DFT results

Li2MnV2S6 [C2/m] by DFT (r2SCAN) -> volume per atom 17.1 Å^3/atom
Ti2Cr2C3 [R-3m] by DFT (r2SCAN) -> volume per atom 10.5 Å^3/atom
La4AgIn3 [P4/mmm] by DFT (r2SCAN) -> volume per atom 30.1 Å^3/atom
Y4InGaN2 [P-6m2] by BEEF-vdW -> volume per atom 20.8 Å^3/atom
La2Se5 [Cmcm] by r2SCAN+rVV10 -> volume per atom 25.5 Å^3/atom
BaMg5As4 [P-3m1] by DFT (r2SCAN) -> volume per atom 24.0 Å^3/atom
Ni2SiO6 [P-31m] by r2SCAN+U+rVV10 -> volume per atom 8.1 Å^3/atom
TaMoAuPt [Pmmm] by DFT (PBEsol) -> volume per atom 15.8 Å^3/atom
Ca2RuIn [C2/m] by DFT (r2SCAN) -> volume per atom 28.6 Å^3/atom
In3TiSe3S2 [P3] by r2SCAN+rVV10 -> volume per atom 26.6 Å^3/atom
Y5CuAg4 [P4/mmm] by DFT (r2SCAN) -> volume per atom 23.2 Å^3/atom
La2(CN2)NBr [Cmmm] by DFT (r2SCAN) -> volume per atom 18.8 Å^3/atom
V6Ga2C [I4/mmm] by optPBE-vdW -> volume per atom 13.0 Å^3/atom
C2H8Hg3NSb3Se8 [Aem2] by r2SCAN+rVV10 -> volume per atom 20.2 Å^3/atom
Mn2Ti3W(PO4)6 [R3] by r2SCAN+U -> volume per atom 12.6 Å^3/atom
Nb2VO6 [P42/mnm] by DFT (r2SCAN) -> volume per atom 11.4 Å^3/atom